- CuIn (P-6m2): DFT (PBE) unit-cell volume (2 atoms) 36.34 Å³
- LaYAgZn (F4̄3m, #216): DFT (r2SCAN) conventional cell volume 406.2 Å³, number of atoms in the cell 16, volume per atom 25.39 Å³
- Ti₂Nb₃N₅ (R3̄m, #166): DFT (PBE) volume of the conventional unit cell (hexagonal axes) 309.5 Å³, number of atoms in the cell 30
- FeIr2Be (Fm-3m): DFT (r2SCAN) unit cell volume 196.3 Å³, number of atoms in the cell 16
- InGaAl5As7 (R3m): GFN1-xTB (tight binding) unit cell volume (hexagonal axes, Z = 3) 946.1 Å³
- Pb₄SnS₅ (I4/mmm, #139): DFT (PBE) volume of the conventional unit cell 535.6 Å³, number of formula units Z 2
- zinc-blende CdS (F4̄3m, #216): DFT (PBEsol) cell volume V 197.6 Å³, number of atoms in the cell 8, volume per atom 24.70 Å³
- BONH₂ (P1, #1): DFT (r2SCAN) conventional cell volume (Z = 2) 79.50 Å³, volume per atom 7.950 Å³
- InAl₃N₄ (P3m1, #156): DFT (r2SCAN) cell volume V 92.98 Å³, number of atoms in the cell 8
- Tl₂PbCl₄ (C2/m, #12): hybrid DFT (HSE06) unit cell volume (Z = 2) 508.4 Å³, volume per atom 36.32 Å³
- NaLiNb₂O₆ (R3, #146): AM05 volume of the conventional unit cell (hexagonal axes, 30 atoms) 345.3 Å³, volume per atom 11.51 Å³
- Ag₂IBr (P4/mmm, #123): DFT (PBEsol) cell volume 99.58 Å³, number of formula units Z 1
- tetragonal HfO₂: rev-vdW-DF2 unit cell volume (Z = 2) 65.26 Å³
- rock-salt YS: PET-OMAD-S (machine-learned potential) cell volume (8 atoms) 162.6 Å³
- Al2CuAgO4 (P-6m2): r2SCAN+D4 cell volume (Z = 1) 82.81 Å³, volume per atom 10.35 Å³
- PbZnNCl (P3m1, #156): PBE+D3(BJ) cell volume 90.35 Å³, number of formula units Z 1